{"compound": "BaSiTe₃", "space_group": "P1̄, No. 2", "method": "r2SCAN+rVV10 shifted to the HSE06 gap", "calculated excess of the optical onset over the energy gap [eV]": 0.21, "threshold energy for direct absorption of 10 per micrometer [eV]": 2.20, "direct contribution to the absorption coefficient at 589 nm [per μm]": 6.5, "ideal solar cell efficiency for a 0.5 μm thick absorber with direct absorption only [%]": 25.2}
{"compound": "Ag2SiAs2", "space_group": "I-42d", "method": "r2SCAN shifted to the HSE06 gap", "calculated excess of the optical onset over the energy gap [eV]": 0.60, "threshold energy for direct absorption of 10 per micrometer [eV]": 2.24, "direct contribution to the absorption coefficient at 589 nm [per μm]": 7.2, "ideal solar cell efficiency for a 0.5 μm thick absorber with direct absorption only [%]": 12.4}
{"compound": "Cs₂Sr₂BiAs", "space_group": "P4mm, No. 99", "method": "r2SCAN shifted to the HSE06 gap+SOC", "calculated excess of the optical onset over the energy gap [eV]": 0.45, "threshold energy for direct absorption of 10 per micrometer [eV]": 2.21, "direct contribution to the absorption coefficient at 589 nm [per μm]": 8.1, "ideal solar cell efficiency for a 0.5 μm thick absorber with direct absorption only [%]": 23.7}
{"compound": "RbSnS₃", "space_group": "P1̄, No. 2", "method": "r2SCAN+rVV10 shifted to the HSE06 gap", "calculated excess of the optical onset over the energy gap [eV]": 0.26, "threshold energy for direct absorption of 10 per micrometer [eV]": 3.40, "direct contribution to the absorption coefficient at 589 nm [per μm]": 0.00, "ideal solar cell efficiency for a 0.5 μm thick absorber with direct absorption only [%]": 6.0}
{"compound": "K3CeTm3S8", "space_group": "R-3m", "method": "r2SCAN+rVV10 shifted to the HSE06 gap", "remark": "4f levels left out", "calculated excess of the optical onset over the energy gap [eV]": 0.36, "threshold energy for direct absorption of 10 per micrometer [eV]": 3.16, "direct contribution to the absorption coefficient at 589 nm [per μm]": 0.00, "ideal solar cell efficiency for a 0.5 μm thick absorber with direct absorption only [%]": 6.5}
{"compound": "Rb₂NbI₄Br₂", "space_group": "C2/m, No. 12", "method": "r2SCAN+rVV10 shifted to the HSE06 gap", "calculated excess of the optical onset over the energy gap [eV]": 1.10, "threshold energy for direct absorption of 10 per micrometer [eV]": 2.73, "direct contribution to the absorption coefficient at 589 nm [per μm]": 0.17, "ideal solar cell efficiency for a 0.5 μm thick absorber with direct absorption only [%]": 12.8}
{"compound": "Mg3B7O13S", "space_group": "I-4c2", "method": "r2SCAN shifted to the HSE06 gap", "calculated excess of the optical onset over the energy gap [eV]": 0.09, "threshold energy for direct absorption of 10 per micrometer [eV]": 3.91, "direct contribution to the absorption coefficient at 589 nm [per μm]": 0.33, "ideal solar cell efficiency for a 0.5 μm thick absorber with direct absorption only [%]": 12.8}
{"compound": "SrP₂", "space_group": "P2₁/c, No. 14", "method": "r2SCAN shifted to the HSE06 gap", "calculated excess of the optical onset over the energy gap [eV]": 0.46, "threshold energy for direct absorption of 10 per micrometer [eV]": 2.23, "direct contribution to the absorption coefficient at 589 nm [per μm]": 4.6, "ideal solar cell efficiency for a 0.5 μm thick absorber with direct absorption only [%]": 19.2}
{"compound": "Mo₃Se₂S₄", "space_group": "P6̄m2, No. 187", "method": "r2SCAN+rVV10 shifted to the HSE06 gap", "calculated excess of the optical onset over the energy gap [eV]": 0.70, "threshold energy for direct absorption of 10 per micrometer [eV]": 2.14, "direct contribution to the absorption coefficient at 589 nm [per μm]": 8.7, "ideal solar cell efficiency for a 0.5 μm thick absorber with direct absorption only [%]": 15.1}
{"compound": "ZnWN₂", "space_group": "P6₃/mmc, No. 194", "method": "r2SCAN shifted to the HSE06 gap", "calculated excess of the optical onset over the energy gap [eV]": 1.43, "threshold energy for direct absorption of 10 per micrometer [eV]": 2.79, "direct contribution to the absorption coefficient at 589 nm [per μm]": 0.00, "ideal solar cell efficiency for a 0.5 μm thick absorber with direct absorption only [%]": 4.3}
{"compound": "Na₂Sr₃CeS₆", "space_group": "C2/m, No. 12", "method": "r2SCAN+rVV10 shifted to the HSE06 gap", "calculated excess of the optical onset over the energy gap [eV]": 0.23, "threshold energy for direct absorption of 10 per micrometer [eV]": 2.74, "direct contribution to the absorption coefficient at 589 nm [per μm]": 0.00, "ideal solar cell efficiency for a 0.5 μm thick absorber with direct absorption only [%]": 10.0}
{"compound": "Sn₂SiS₄", "space_group": "P2₁/c, No. 14", "method": "r2SCAN+rVV10 shifted to the HSE06 gap", "calculated excess of the optical onset over the energy gap [eV]": 0.19, "threshold energy for direct absorption of 10 per micrometer [eV]": 3.15, "direct contribution to the absorption coefficient at 589 nm [per μm]": 0.00, "ideal solar cell efficiency for a 0.5 μm thick absorber with direct absorption only [%]": 7.2}
{"compound": "AuCl₂", "space_group": "P1̄, No. 2", "method": "r2SCAN+rVV10 shifted to the HSE06 gap", "calculated excess of the optical onset over the energy gap [eV]": 0.40, "threshold energy for direct absorption of 10 per micrometer [eV]": 1.84, "ideal solar cell efficiency for a 0.5 μm thick absorber with direct absorption only [%]": 19.7}
{"compound": "BiGaTe", "space_group": "Cm, No. 8", "method": "r2SCAN shifted to the HSE06 gap+SOC", "calculated excess of the optical onset over the energy gap [eV]": 0.02, "threshold energy for direct absorption of 10 per micrometer [eV]": 1.74, "direct contribution to the absorption coefficient at 589 nm [per μm]": 17, "ideal solar cell efficiency for a 0.5 μm thick absorber with direct absorption only [%]": 28.0}
{"compound": "CePuO4", "space_group": "R-3m", "method": "r2SCAN shifted to the HSE06 gap", "calculated excess of the optical onset over the energy gap [eV]": 0.41, "threshold energy for direct absorption of 10 per micrometer [eV]": 2.99, "direct contribution to the absorption coefficient at 589 nm [per μm]": 0.00, "ideal solar cell efficiency for a 0.5 μm thick absorber with direct absorption only [%]": 4.6}
{"compound": "GaCrSe₃", "space_group": "Pnma, No. 62", "method": "r2SCAN shifted to the HSE06 gap", "calculated excess of the optical onset over the energy gap [eV]": 0.20, "threshold energy for direct absorption of 10 per micrometer [eV]": 2.46, "direct contribution to the absorption coefficient at 589 nm [per μm]": 0.88, "ideal solar cell efficiency for a 0.5 μm thick absorber with direct absorption only [%]": 18.5}
{"compound": "C₂₀H₃₀Cl₂MnN₈O₄", "space_group": "P1̄, No. 2", "method": "r2SCAN+rVV10 shifted to the HSE06 gap", "calculated excess of the optical onset over the energy gap [eV]": 0.10, "threshold energy for direct absorption of 10 per micrometer [eV]": 3.90, "direct contribution to the absorption coefficient at 589 nm [per μm]": 0.00, "ideal solar cell efficiency for a 0.5 μm thick absorber with direct absorption only [%]": 3.3}
{"compound": "BaLaCuS₃", "space_group": "Pnma, No. 62", "method": "r2SCAN shifted to the HSE06 gap", "calculated excess of the optical onset over the energy gap [eV]": 0.20, "threshold energy for direct absorption of 10 per micrometer [eV]": 3.23, "direct contribution to the absorption coefficient at 589 nm [per μm]": 0.79, "ideal solar cell efficiency for a 0.5 μm thick absorber with direct absorption only [%]": 17.3}
{"compound": "Sm5Tb3N8", "space_group": "R-3m", "method": "r2SCAN shifted to the HSE06 gap", "remark": "4f levels left out", "calculated excess of the optical onset over the energy gap [eV]": 0.15, "threshold energy for direct absorption of 10 per micrometer [eV]": 0.99, "direct contribution to the absorption coefficient at 589 nm [per μm]": 23, "ideal solar cell efficiency for a 0.5 μm thick absorber with direct absorption only [%]": 20.4}
{"compound": "AuI", "space_group": "P4₂/ncm, No. 138", "method": "r2SCAN+rVV10 shifted to the HSE06 gap", "calculated excess of the optical onset over the energy gap [eV]": 0.53, "threshold energy for direct absorption of 10 per micrometer [eV]": 3.27, "direct contribution to the absorption coefficient at 589 nm [per μm]": 0.00, "ideal solar cell efficiency for a 0.5 μm thick absorber with direct absorption only [%]": 6.6}
{"compound": "BaMnP2S8", "space_group": "P-3", "method": "r2SCAN shifted to the HSE06 gap", "calculated excess of the optical onset over the energy gap [eV]": 0.30, "threshold energy for direct absorption of 10 per micrometer [eV]": 1.15, "direct contribution to the absorption coefficient at 589 nm [per μm]": 29, "ideal solar cell efficiency for a 0.5 μm thick absorber with direct absorption only [%]": 16.5}
{"compound": "PbLuCuS₃", "space_group": "Cmcm, No. 63", "method": "r2SCAN shifted to the HSE06 gap+SOC", "calculated excess of the optical onset over the energy gap [eV]": 0.40, "threshold energy for direct absorption of 10 per micrometer [eV]": 2.63, "direct contribution to the absorption coefficient at 589 nm [per μm]": 0.00, "ideal solar cell efficiency for a 0.5 μm thick absorber with direct absorption only [%]": 11.5}
{"compound": "KIBr", "space_group": "I4/mmm, No. 139", "method": "r2SCAN shifted to the HSE06 gap+SOC", "calculated excess of the optical onset over the energy gap [eV]": 0.38, "threshold energy for direct absorption of 10 per micrometer [eV]": 2.99, "direct contribution to the absorption coefficient at 589 nm [per μm]": 0.00, "ideal solar cell efficiency for a 0.5 μm thick absorber with direct absorption only [%]": 7.1}
{"compound": "AgIn5S8", "space_group": "P-42m", "method": "r2SCAN+rVV10 shifted to the HSE06 gap", "calculated excess of the optical onset over the energy gap [eV]": 0.19, "threshold energy for direct absorption of 10 per micrometer [eV]": 3.37, "direct contribution to the absorption coefficient at 589 nm [per μm]": 2.2, "ideal solar cell efficiency for a 0.5 μm thick absorber with direct absorption only [%]": 21.3}